{"formula": "Bi3Li3S4Se2", "sg": "C2/m", "xc": "r2SCAN+rVV10", "volume of the unit cell [Å³]": 531.8, "number of formula units Z": 2}
{"formula": "CdMgS2", "sg": "P-4m2", "xc": "r2SCAN meta-GGA", "unit cell volume (4 atoms) [Å³]": 95.92, "volume per atom [Å³]": 23.98}
{"formula": "BiHfTi2", "sg": "P4/mmm", "xc": "r2SCAN meta-GGA", "conventional cell volume (Z = 1) [Å³]": 79.98}
{"formula": "Hf3N8Sc2Zr3", "sg": "Fmmm", "xc": "PET-OMat-S (machine-learned potential)", "cell volume [Å³]": 753.8, "number of atoms in the cell": 64}